* hafnium nitride (100) [Fm3̄m]/molybdenum disilicide (001) [I4/mmm]: r²SCAN+rVV10 ideal work of separation 2.94 J/m^2, minimum atom–atom distance between film and substrate 1.86 Å, ΔΦ (HfN relative to MoSi₂) -2.37 eV